1. SnGe2Se6 [C2/c, No. 15]: PBEsol unit cell volume (Z = 4) 994.4 Å³, volume per atom 27.62 Å³
2. PbMgSe2 [Pmc21]: HSE06 unit-cell volume 253.1 Å³, number of atoms in the cell 8
3. Na2GaAlO4 [I-4]: HSE06 unit-cell volume 201.9 Å³, number of formula units Z 2, volume per atom 12.62 Å³
4. BiSF [Pnma, No. 62]: r2SCAN+D3(BJ) unit cell volume 224.6 Å³, number of atoms in the cell 12
5. CsRbSrCaAs2 [Pmm2, No. 25]: SevenNet-l3i5 (machine-learned potential) volume of the conventional unit cell 237.5 Å³, number of formula units Z 1
6. MoW3 [Immm, No. 71]: r2SCAN+SOC conventional cell volume 126.8 Å³, number of formula units Z 2
7. chalcopyrite CuInSe2 [I-42d, No. 122]: r2SCAN+SOC unit cell volume (16 atoms) 393.0 Å³
8. Li2AgP [P63/mmc]: HSE06 cell volume (Z = 2) 124.5 Å³